Simulation summary

InAl2NP2 (I-4m2), -1.5% uniaxial strain along [001] by DFT (r2SCAN) -> average Poisson strain 0.473 %
TiWN<sub>2</sub> (P3m1, no. 156), +1.6% uniaxial strain along [1-100] by DFT-PBEsol -> average Poisson strain -0.580 %
Pt<sub>3</sub>In (I4/mmm, no. 139), +1.6% uniaxial strain along [110] by DFT (r2SCAN) -> average Poisson strain -0.611 %
NbTi5C6 (P-3m1), -1.5% uniaxial strain along [0001] by DFT (r2SCAN) -> average Poisson strain 0.316 %
Ta<sub>2</sub>Si (I4/mcm, no. 140), +2.4% uniaxial strain along [110] by DFT (r2SCAN) -> average Poisson strain -0.600 %